Computed values

AgIn₂Sn (Cm); optB88-vdW (remark: doubtful: it includes the strain energy of another functional's geometry); formation energy from the elements: 0.1 eV per atom
HfCuGe (I4/mmm); DFT-r2SCAN; 1D u_rms(Hf) at 298 K: 0.062 Å; 1D u_rms(Cu) at 298 K: 0.084 Å; 1D u_rms(Ge) at 298 K: 0.065 Å
HfZr₂Al₂ (P4/mbm); DFT-r2SCAN; Fermi-level DOS including spin-orbit effects: 0.97 per eV per atom; cohesive energy per atom with spin-orbit coupling (SOC): 5.30 eV per atom
Rb₂KTeH (P4/mmm), +3% [100] uniaxial strain; r²SCAN+D3(BJ)-ATM; softest optical mode frequency at q = 0 (negative if unstable): 35.78 cm^-1; direction-averaged optical dielectric constant: 3.579; zero-frequency electronic refractive index (directional average): 1.892
Fe₂NiPt₃ (P4/mmm); DFT-r2SCAN; mean atoms-in-molecules (AIM) basin volume for Fe: 10.0 Å³; mean atoms-in-molecules (AIM) basin volume for Ni: 10.2 Å³; mean atoms-in-molecules (AIM) basin volume for Pt: 17.3 Å³
Na2Mo3S4 (P-1); DFT-r2SCAN; V/N: 18 Å3/atom
YMoN₃ (P2₁/m), electrons in the conduction band; r²SCAN with spin–orbit coupling; thermoelectric power at 300 K and a carrier density of 1e+18 cm⁻³: -493 uV/K; thermoelectric power at 300 K and a carrier density of 1e+19 cm⁻³: -298 uV/K; thermoelectric power at 300 K and a carrier density of 1e+20 cm⁻³: -125 uV/K; thermoelectric power at 300 K and a carrier density of 1e+21 cm⁻³: -38 uV/K
Zr₆Zn₂₃B (Fm-3m); DFT-r2SCAN; ε2^inter(3 eV): 19; ε2^inter(5 eV): 8.5
La₅InAl₅ (P-6m2); DFT-r2SCAN; plasma frequency: 2.1 eV; square root of the mean-square Fermi velocity: 0.28 ×10⁶ m/s; N(EF) for both spins: 0.60 per eV per atom; electron–phonon mass-enhancement parameter λ: 0.49; transport e-ph coupling strength (λtr): 0.51; λtr-weighted median phonon energy: 10 meV
NaCuTiS₃ (Pnma); r²SCAN with spin–orbit coupling (remark: The undoped crystal's own electrons and holes change the coefficient by 10 μV/K or more up to 10¹⁸ per cm³ at 300 K, up to 10²⁰ at 600 K and up to 10²⁰ at 900 K, and the second set's often at heavier doping and lower temperature too. Those values hang on the gap, and on giving electrons and holes the same relaxation time. r2SCAN usually makes a gap too narrow. HSE06 gives these bands a gap of 0.96 eV); S_undoped(300 K): 90 uV/K; S_undoped(600 K): 49 uV/K; S_undoped(900 K): 32 uV/K
a-Al–Ba–B–O–N (18.6 at.% Al, 15 at.% Ba, 10.6 at.% B, 49.6 at.% O and 6.1 at.% N); r²SCAN+rVV10 (remark: a learned potential made the glass); average Born dynamical charge of aluminum: 2.52 e; average Born dynamical charge of boron: 1.90 e; average Born dynamical charge of barium: 2.63 e; average Born dynamical charge of nitrogen: -2.10 e; average Born dynamical charge of oxygen: -1.89 e
cubic Bi₁₂GeO₂₀(110) on a cubic HfO₂(110) substrate; r²SCAN+rVV10; W_sep: 1.66 J m-2; minimum distance across the interface d_min: 2.06 Å; interface dipole potential step ΔV: 0.29 eV